Calculated properties

GGA-PBEsol run on monoclinic Zn2As2O7 (zinc pyroarsenate) [C2/m] finished: conventional cell volume = 260.4 Å³, number of formula units Z = 2